Computed values

SnGeMoO6 in P42nm, evaluated at temperature T = 600 K
functional: r2SCAN meta-GGA
lattice thermal conductivity: 5.5 W/(m·K)
κ_lat without phonon-isotope scattering: 5.6 W/(m·K)
lattice thermal conductivity of a polycrystal with 100 nm grains: 4.6 W/(m·K)
thermal diffusivity α (lattice only): 1.6 mm²/s
isochoric heat capacity per unit volume: 3.47 MJ/(m³ K)
anharmonic phonon line width in % of frequency (heat-capacity-weighted average): 4.0

LaMgRhIn3 in Pmma
functional: r2SCAN meta-GGA
single-crystal elastic constant C44: 49.7 GPa
single-crystal elastic constant C55: 46.1 GPa
single-crystal elastic constant C66: 62.1 GPa

Ba2EuCl7 in P21/c
functional: r2SCAN+rVV10 shifted to the HSE06 gap
theoretical E_onset − Eg: 0.05 eV
energy at which direct absorption first reaches 10 per micrometre: 2.01 eV
photovoltaic efficiency limit of a 0.5 μm film from direct optical transitions: 22.5 %

K3H2Cl in P-3m1
functional: r2SCAN+rVV10 shifted to the HSE06 gap
energy at which direct absorption first reaches 1 per micrometre: 4.95 eV
theoretical E_onset − Eg: 0.11 eV
energy at which direct absorption first reaches 10 per micrometre: 5.04 eV
direct-transition absorption coefficient α(589 nm): 0.00 per μm
photovoltaic efficiency limit of a 0.5 μm film from direct optical transitions: 0.0 %

SrSe2O5 in P-1, evaluated at temperature T = 300 K
functional: r2SCAN meta-GGA
50% quantile of the κL-weighted phonon frequency distribution for a 100 nm grain size: 38 cm-1
90% quantile of the κL-weighted phonon frequency distribution for a 100 nm grain size: 142 cm-1

cubic Ti2C
functional: r2SCAN meta-GGA
single-crystal elastic constant C11: 202 GPa
single-crystal elastic constant C12: 121 GPa
single-crystal elastic constant C44: 125 GPa

Rh2Pt8Sn in C2/m
functional: r2SCAN meta-GGA
saturation magnetization: 0.22 T
spin polarization ratio at the Fermi level: -9 %

PaON in F-43m
functional: r2SCAN meta-GGA
distance between the nearest protactinium and nitrogen atoms: 2.34 Å
distance between the nearest protactinium and oxygen atoms: 2.34 Å

Mn3Al3SiGe2 in Aem2
functional: DFT-LDA
theoretical energy band gap: 0.3 eV

Ca3AsBr3 in Pm-3m
functional: r2SCAN+rVV10
electric field gradient Vzz at Ca: -4.20 ×10²¹ V/m²
ηQ(Ca): 0.00
magnitude of e²qQ/h at the Ca site: 4.15 MHz
highest-frequency Ca NQR line: 0.888 MHz
electric field gradient Vzz at As: 0.00 ×10²¹ V/m²
electric field gradient Vzz at Br: -10.7 ×10²¹ V/m²

ordered GaAs0.25P0.75 in P-43m, C at the As position, optimal growth conditions for forming the defect
functional: r2SCAN with HSE06 band edges
E_form at the VBM (q = 0): 2.12 eV
E_form at the VBM (q = -1): 2.17 eV

B1 MgO, pair made of an O vacancy and Li at the Mg position
functional: HSE06 hybrid DFT
total magnetization for charge state q = +1: 0 μB
total magnetization for charge state q = 0: 1 μB
total magnetization for charge state q = -1: 0 μB

Hg3ZnTe4 in I-42m
functional: r2SCAN meta-GGA
magnetization M: 0.0 μ_B/atom

Cu2Au5 in C2/c
functional: r2SCAN meta-GGA
ρ: 16.50 g/cc
energy relative to competing phases: 29 meV/atom
cohesive energy (E_coh): 3.57 eV atom⁻¹
DOS(EF): 0.29 per eV per atom

TiRhIn in P-62m
functional: r2SCAN meta-GGA
density of states at the Fermi level: 0.35 per eV per atom

Sr3Al2TiO9 in P-3m1
functional: r2SCAN meta-GGA
V/N: 11 A^3/atom

Sr2Ti2O5 in C2/m
functional: HSE06 hybrid DFT
max. abs. magnetic moment per Ti atom (within atomic spheres): 0.53 μB

PaI2Br2 in Pbam
functional: HSE06 hybrid DFT
theoretical smallest direct band-gap energy Eg,dir: 2.32 eV

ordered Ba0.75Sr0.25Mg2 in R3m
functional: r2SCAN meta-GGA
average partial charge on barium by Bader partitioning: 0.92 e
average partial charge on strontium by Bader partitioning: 1.20 e
average partial charge on magnesium by Bader partitioning: -0.50 e

La2GaAs in Cmcm
functional: r2SCAN+rVV10
density of states at the Fermi level: 0.53 per eV per atom

NdNiGe3 in I4mm
functional: r2SCAN meta-GGA
B0: 101 GPa

Pd6Te in R-3m, (10-11) surface, ending in Te over Pd and, on the other side, ending in Pd over Pd, Pd and Pd
functional: r2SCAN meta-GGA
averaged surface energy E_surf: 1.31 J/m²
mean direction-averaged surface stress (tensile positive): 1.5 N/m

BaMg6Ga2 in P4/mmm
functional: r2SCAN meta-GGA
shortest Ga–Ga bond length: 2.64 Å
distance between the nearest magnesium and gallium atoms: 2.81 Å
shortest Mg–Mg bond length: 3.15 Å
distance between the nearest barium and gallium atoms: 3.59 Å

NaBe4As3 in P4/mmm
functional: PET-MAD-S 1.6 (machine-learned potential)
lowest zone-center optical phonon frequency (negative if imaginary): 71.75 cm-1